orthorhombic FeZr3 in #62 by r2SCAN → electric field gradient V_zz at Fe 6.31 ×10²¹ V/m², EFG asymmetry parameter η at the Fe site 0.40
triclinic Cr2Fe3O24P6Ti in #1 by r2SCAN+U → m_h at 5° to [001] 6.3 m0
CaBiS2Br in C2/m by MACE-MPA-0 (machine-learned potential) (remark: without LO-TO splitting) → highest Γ-point phonon frequency 305 cm⁻¹
hexagonal C2MoSc in #194, element: C, hole: whole by r2SCAN, with a whole hole → C K-edge E_0 (first inflection, FCH) 281.4 eV, photon energy of the first C K-edge NEXAFS peak (FCH) 281.8 eV, X-ray absorption cross section at the first maximum of the carbon K edge in the full-core-hole approximation 0.505 Mb, C K-edge XANES main peak position with a full core hole 286.0 eV
TlInSnBr6 in P312 by r2SCAN+rVV10 → average QTAIM charge of Tl 0.73 e, average QTAIM charge of In 1.54 e, average QTAIM charge of Sn 1.20 e, average QTAIM charge of Br -0.58 e
vacancy-ordered double perovskite Br6Rb2Se, under an applied pressure of 4 GPa by r2SCAN0 → calculated minimum direct energy gap 3.380 eV
RbReF6 in Fm-3m by SCAN+rVV10 (remark: doubtful: the average over energy may be far from the value at the Fermi level itself, and can even change the other way) → average DOS within approximately ±0.2 eV of the Fermi level 1.030 states/eV per atom
tetragonal CuGa2PS2 in #119 by LDA → CBM effective mass 0.10 m0
orthorhombic CNbV2 in #63 by r2SCAN → shear modulus G 153 GPa, Young modulus 383 GPa, Poisson's ratio σ 0.25, crystal density 7.25 g/cc, bulk modulus of elasticity 256 GPa, universal elastic anisotropy index 0.06
tetragonal Al2CuO4 in #141 by r2SCAN → electron density-of-states effective mass 2.1 m0, electron effective density of states (Nc) at room temperature 7.4e+19 cm⁻³, energy of the next same-spin conduction band above the lowest conduction band 0.08 eV, effective hole mass 1.7 m0, m_h* (DOS) 4.7 m0, N_V (300 K) 2.6e+20 cm⁻³
tetragonal Al2GeSe in #122, p-type transport by r2SCAN + SOC → Seebeck coefficient (1e+18 cm⁻³ doping, 900 K) 762 μV/K, Seebeck coefficient (1e+19 cm⁻³ doping, 900 K) 565 μV/K, Seebeck coefficient (1e+20 cm⁻³ doping, 900 K) 367 μV/K, Seebeck coefficient (1e+21 cm⁻³ doping, 900 K) 177 μV/K
orthorhombic Ca2O3Zn in #36, lithium-on-calcium substitution (Li_{Ca}) by r2SCAN with HSE06 band edges (remark: further charges may be stable) → luminescence band width at room temperature for capture of an electron by the defect with charge 0 0.56 eV
MnIr5 in P2/m by r2SCAN+DMFT at 600 K with a fixed double counting → proportion of states on the magnetic ions at the poorer edge of the DMFT band gap, defined as 0 if the gap is absent or set by a broad band 0.00 %, DMFT lasting moment m averaged over the Mn sites 2.25 μB
trigonal Br6KPbPm in #163 by r2SCAN+rVV10 → m_e* in the ab plane 12 m0, effective electron mass in the c direction 19 m0
monoclinic AsSSe in #12, n-type carriers by r2SCAN + SOC (remark: The undoped crystal's own electrons and holes change the coefficient by 10 μV/K or more up to 10¹⁹ per cm³ at 600 K and up to 10²⁰ at 900 K, and the second set's often at heavier doping and lower temperature too. Those values hang on the gap, and on giving electrons and holes the same relaxation time. r2SCAN usually makes a gap too narrow. HSE06 gives these bands a gap of 0.69 eV) → Seebeck coefficient (1e+18 cm⁻³ doping, 300 K) -414 μV/K, Seebeck coefficient (1e+19 cm⁻³ doping, 300 K) -226 μV/K, Seebeck coefficient (1e+20 cm⁻³ doping, 300 K) -81 μV/K, Seebeck coefficient (1e+21 cm⁻³ doping, 300 K) -30 μV/K
hexagonal F10NaSb3 in #173 by r2SCAN (remark: without LO-TO splitting) → highest Γ-point phonon frequency 583 cm⁻¹